Calculations on K2NiF4-type dibarium stannate (temperature: 300, mass of: Ba, mass: 87.6) with Boltzmann equation in r2SCAN, with Ba's mass set to 87.6 yield an orientation-averaged phonon thermal conductivity at 300 K from the Boltzmann transport equation using r²SCAN and a modified mass for one element of 6.77 W m⁻¹ K⁻¹, a phonon thermal conductivity κ_ph in the highest-κ direction at 300 K, from the Boltzmann equation with r2SCAN and a modified mass for one element of 7.47 W m⁻¹ K⁻¹, a minimum over directions of the lattice thermal conductivity κ_l at 300 K from r2SCAN Boltzmann transport with mass substitution on one element of 5.36 W m⁻¹ K⁻¹, a ratio of κ_ph along the most conductive direction to that along the least conductive at 300 K with one element assigned a different mass (Boltzmann transport, r²SCAN meta-GGA) of 1.39, an isotopically pure average lattice thermal conductivity at 300 K (r2SCAN, BTE, one element's mass changed) of 6.80 W m⁻¹ K⁻¹ and an average phonon linewidth-to-frequency ratio at 300 K from the r2SCAN Boltzmann transport equation with the mass of one element modified of 2.06 %. Calculations on ZnTe (F-43m) (temperature: 300, mass of: Zn, mass: 4.0) with Boltzmann equation in r2SCAN, with Zn's mass set to 4 yield an orientation-averaged phonon thermal conductivity at 300 K from the Boltzmann transport equation using r²SCAN and a modified mass for one element of 40.20 W m⁻¹ K⁻¹, a phonon thermal conductivity κ_ph in the highest-κ direction at 300 K, from the Boltzmann equation with r2SCAN and a modified mass for one element of 40.20 W m⁻¹ K⁻¹, a minimum over directions of the lattice thermal conductivity κ_l at 300 K from r2SCAN Boltzmann transport with mass substitution on one element of 40.20 W m⁻¹ K⁻¹, a ratio of κ_ph along the most conductive direction to that along the least conductive at 300 K with one element assigned a different mass (Boltzmann transport, r²SCAN meta-GGA) of 1.00, an isotopically pure average lattice thermal conductivity at 300 K (r2SCAN, BTE, one element's mass changed) of 49.21 W m⁻¹ K⁻¹ and an average phonon linewidth-to-frequency ratio at 300 K from the r2SCAN Boltzmann transport equation with the mass of one element modified of 1.90 %.